First-principles data

compound, space group, theory, result
Pb4Zn4CoLu2, "Pmm2, orthorhombic", DFT (PBE), unit cell volume 241.3 Å³; number of formula units Z 1
hexagonal close-packed elemental tantalum, -, OFR2, unit cell volume 36.49 Å³; number of atoms in the cell 2; volume per atom 18.24 Å³
NiZnLa2O5, "P2/m, monoclinic", r2SCAN+U, unit cell volume 232.6 Å³; number of atoms in the cell 18; volume per atom 12.92 Å³
Lu2Ba2O5, "C2/m, monoclinic", DFT (PBEsol), unit cell volume 314.7 Å³; number of atoms in the cell 18; volume per atom 17.48 Å³
Hf2TeSeH2I2, Pm, HSE06+D3, unit cell volume 172.5 Å³; number of atoms in the cell 8; volume per atom 21.56 Å³
WPtSe3, "P312, trigonal", r2SCAN+rVV10, unit cell volume 1252 Å³; number of formula units Z 12
SnPb4S4Te, "I4mm, tetragonal", DFT (r2SCAN), unit cell volume (20 atoms) 577.2 Å³
In2GeHfO7, "Cm, monoclinic", DFT (PBEsol), unit cell volume (Z = 2) 307.3 Å³; volume per atom 13.97 Å³
SnZn2Te2Se2, "P2, monoclinic", OFR2, unit cell volume 196.0 Å³; number of atoms in the cell 7
CdGeS2O8, "C2/m, monoclinic", DFT (r2SCAN), unit cell volume 321.4 Å³; number of atoms in the cell 24; volume per atom 13.39 Å³
tungsten hemicarbide (W2C), "I4/mcm, tetragonal", PET-OMat-S (machine-learned potential), unit cell volume 144.9 Å³; number of formula units Z 4
Hf4FeRu3, Pmmm, DFT (r2SCAN), unit cell volume 132.4 Å³; number of atoms in the cell 8; volume per atom 16.55 Å³
C8H12N2O3, P21, r2SCAN+rVV10, unit cell volume (Z = 2) 401.5 Å³
Ta3Nb3Ru2, I4mm, DFT (LDA), unit cell volume 259.3 Å³; number of formula units Z 2
LaNi2Rh3, P6/mmm, DFT (r2SCAN), unit cell volume 95.94 Å³; number of atoms in the cell 6; volume per atom 15.99 Å³
Ca2InGaN2, P4mm, DFT (PBEsol), unit cell volume (6 atoms) 100.2 Å³
La2BiAlO6, Fm-3m, DFT (LDA), unit cell volume 532.5 Å³; number of atoms in the cell 40
W3MoSi2C6, P3m1, MACE-MPA-0 (machine-learned potential), unit cell volume 141.3 Å³; number of formula units Z 1; volume per atom 11.78 Å³
HfSiN, "Cmmm, orthorhombic", PET-OMat-S (machine-learned potential), unit cell volume (Z = 4) 167.2 Å³
Nb2Hf3C4, "C2/m, monoclinic", DFT (PBEsol), unit cell volume (Z = 2) 233.2 Å³
dicesium sodium yttrium hexachloride (Cs2NaYCl6), "I4/mmm, tetragonal", DFT (LDA), unit cell volume (Z = 2) 561.4 Å³
CuAgCl6, "P312, trigonal", vdW-DF2, unit cell volume 186.8 Å³; number of formula units Z 1; volume per atom 23.35 Å³
CdSnSe2, "R-3m, rhombohedral", DFT (LDA), unit cell volume (hexagonal axes) 282.4 Å³; number of formula units Z 3
U2Ca3Na6O12, "C2, monoclinic", DFT (r2SCAN), unit cell volume (46 atoms) 651.8 Å³